Al2SeF4 (Cmcm) | r2SCAN+rVV10 | net magnetic moment: 0.0 μB/atom
TlAgUSe3 (Cmcm) | r2SCAN+rVV10 | net magnetic moment: 0.0 μB/atom